Ti2MgSe4 [Fd-3m, no. 227] was studied in r2SCAN, where its site magnetic moment (max.) equals 0.87 μ_B, its magnetisation μ_0M equals 0.14 T, its magnitude of the spin polarization at the Fermi level equals 100 % and its E(lowest non-FM order) − E(FM) equals 19 meV per magnetic atom.
ThCr2Si2-type Co2TlSe2 was studied in HSE06, where its calculated min. direct gap equals 0.95 eV.
InI [Cmcm] (on the r2SCAN+rVV10 structure) was studied in QSGW with the vertex, where its calculated band-gap energy equals 2.0 eV.
P-type conduction in TaTe4 [P4/mcc, no. 124] was studied in HSE06 with spin–orbit coupling, where its Seebeck coefficient at 300 K and a carrier concentration of 1e+18 cm⁻³ equals -4 μV/K, its Seebeck coefficient at 300 K and a carrier concentration of 1e+19 cm⁻³ equals -4 μV/K, its Seebeck coefficient at 300 K and a carrier concentration of 1e+20 cm⁻³ equals -4 μV/K and its Seebeck coefficient at 300 K and a carrier concentration of 1e+21 cm⁻³ equals -5 μV/K.
Within r2SCAN with HSE06 band edges, a Zn vacancy defect (Vac_Zn) in Zn2Si2As3P [C2, no. 5] (at the chemical potential limit most favorable to the defect) (remark: further charges may be stable) is found to have an energy of formation for net charge +2 with the electron chemical potential at the VBM of 2.67 eV, an energy of formation for net charge 0 with the electron chemical potential at the VBM of 2.45 eV, an energy of formation for net charge -1 with the electron chemical potential at the VBM of 2.57 eV and an energy of formation for net charge -2 with the electron chemical potential at the VBM of 3.00 eV.
C13H14FeO5 [P-1, no. 2] was studied in r2SCAN+rVV10, where its distance to the convex hull equals 218 meV atom⁻¹, its cohesive energy of the solid equals 4.93 eV/atom and its density ρ equals 1.64 g cm⁻³.
CuGa [P6/mmm] was studied in r2SCAN, where its reflectance at 450 nm equals 71 %, its reflectance at 550 nm equals 69 %, its reflectance at 633 nm equals 68 % and its reflectance at 650 nm equals 68 %.
Within r2SCAN+rVV10 with HSE06 band edges, Br at the Se position (Br_Se) in PdSe2 [P21/c, no. 14] (remark: further charges may be stable) is found to have an emission FWHM at 300 K for hole capture in charge state -1 of 0.19 eV.